Calculated properties

Calculations on KIn2TiCl6 [P-1] with r2SCAN+U+rVV10 yield a formation energy of -1.59 eV per atom.
Calculations on B2 FeAl with HSEsol yield a formation energy of -0.16 eV per atom. In experiments on it, the formation enthalpy is -50 kJ/mol (B2).
Calculations on Pt$_5$Cd$_3$ [#139] with r2SCAN yield a formation energy of -0.33 eV per atom.
With HSEsol, we obtain for SrCaYBiO$_6$ [#2] a formation energy of -2.56 eV per atom.
Calculations on SrO$_3$ [#41] with r2SCAN+D3(BJ) yield a formation energy of -1.56 eV per atom.
Calculations on CdTh3Pa2Te4 [P4/mmm] with r2SCAN+rVV10 yield a formation energy of -0.81 eV per atom.
Calculations on V$_6$O$_{13}$ [#8] with r2SCAN+U yield a formation energy of -2.41 eV per atom. When V6O13 (C2/m) is measured, the formation enthalpy is -1062 kcal/mol, or -2.424 eV/atom (298 K).
Calculations on Ti$_2$Co$_2$In [#127] with r2SCAN yield a formation energy of -0.26 eV per atom.
Calculations on Ca3Ag2Sn [P4/mmm] with HSE06 yield a formation energy of -0.41 eV per atom.
Calculations on SrLa2AlO [P4/mmm] with r2SCAN+rVV10 yield a formation energy of -1.40 eV per atom.
Calculations on Hf$_2$CP [#194] with MACE-MPA-0 (machine-learned potential) yield a formation energy of -1.16 eV per atom.
Calculations on Hf$_6$ON [#148] with optB86b-vdW yield a formation energy of -1.24 eV per atom.